{"compound": "La2InSb4", "space_group": "P-4m2", "method": "r2SCAN+rVV10", "average interband ε₂ between 800 and 2500 nm": 16}
{"compound": "tetragonal GdCo2Si2", "space_group": "I4/mmm, no. 139", "method": "r²SCAN", "interband contribution to ε_2 at 3 eV": 11, "interband contribution to ε_2 at 5 eV": 7.2}
{"compound": "Ca2In2S5", "space_group": "P-3m1", "system": "at 600 K", "method": "r2SCAN+rVV10", "lattice thermal conductivity along the a axis [W/m-K]": 4.7, "lattice thermal conductivity along the b axis [W/m-K]": 4.7, "κ_L along c [W/m-K]": 0.99}
{"compound": "monoclinic Na5AgO4", "space_group": "C2/m, no. 12", "method": "r²SCAN", "conduction-band density-of-states effective mass [mₑ]": 1.8, "effective density of states for electrons at room temperature [cm⁻³]": 6.2e+19, "gap to the next-higher conduction band [eV]": 2.57, "effective mass of a hole (m*_h) [mₑ]": 10, "hole density-of-states effective mass [mₑ]": 18, "effective valence band density of states (300 K) [cm⁻³]": 1.9e+21}
{"compound": "hexagonal TaV3Se8", "space_group": "P-6m2, no. 187", "method": "r2SCAN+SOC", "magnetocrystalline anisotropy K [MJ/m³]": -3.95, "magnetocrystalline anisotropy (MCA) [meV per magnetic atom]": -1.6, "spin contribution to the magnetization [T]": 0.08}
{"compound": "triclinic PtCu7Zn4", "space_group": "P-1, no. 2", "method": "r²SCAN", "Cu–Cu nearest-neighbor distance [angstrom]": 2.54, "minimum copper–zinc bond distance d_min [angstrom]": 2.54, "minimum platinum–zinc bond distance d_min [angstrom]": 2.58}
{"compound": "tetragonal MgMnP", "space_group": "P4/nmm, no. 129", "method": "r2SCAN+rVV10", "remark": "doubtful: it includes the strain energy of another functional's geometry", "formation energy from the elements [eV per atom]": -0.58}
{"compound": "GaAs(111)B with a VH2(111) overlayer", "method": "r2SCAN+rVV10 with HSE06 band edges", "remark": "this method failed a lab check: a barrier's change between two metals on one substrate", "Φ_Bn [eV]": 1.10, "Φ_Bp [eV]": 0.21}
{"compound": "tetragonal Ca2AuMg", "space_group": "P4/mmm, no. 123", "method": "optPBE-vdW", "lowest zone-center optical phonon frequency (negative if imaginary) [1/cm]": 34.39}
{"compound": "WSe2(0001)/Sr3V2O8(0001)", "method": "r2SCAN+rVV10 with HSE06 band edges", "valence band offset of the film with respect to the substrate [eV]": 0.805, "conduction band offset of the film with respect to the substrate [eV]": -3.01}
{"compound": "monoclinic C13H14BrNO3", "space_group": "C2, no. 5", "method": "HSE", "calculated E_g [eV]": 5.34}
{"compound": "tetragonal La2Te", "space_group": "I4/mmm, no. 139", "method": "r2SCAN+rVV10", "bare Drude plasma energy [eV]": 3.52, "minimum unscreened plasma energy over polarizations [eV]": 2.14, "energy of the lowest-lying plasmon [eV]": 11.91, "negative of the ratio of the real to the imaginary part of the permittivity at 633 nm": 0.56, "solar absorptivity of the opaque material [%]": 42, "luminous transmittance T_lum for a 10 nm thin film [%]": 43}